Calculated properties

formula, symmetry, measured, theory, remark, result
AgZn2GaSe4, I-42m, -, r2SCAN, -, C11 83.3 GPa; C12 51.6 GPa; C13 52.0 GPa; C33 79.2 GPa; C44 32.3 GPa; C66 33.5 GPa
Zn₄InGaO₇, P6₃/mmc, -, r2SCAN, -, volume V at T = 300 K 11.86 Å³/atom; density at 300 K 6.01 g/cm3; B_static 164 GPa; bulk modulus B at 0 K 160 GPa
Li₂CdSnS₄, I4̄2m, Li2CdSnS4 (Pmn21): optical gap = 3.26 eV (diffuse-reflectance spectroscopy), HSE06, -, calculated smallest valence-to-conduction band gap at the same k-point 3.054 eV; hole eff. mass (directional harmonic avg.) 0.607 mₑ
a-Ge₄₇Te₂₃Se₃₀, -, -, r2SCAN with HSE06's shift, a learned potential made the glass, refractive index at 1550 nm 4.056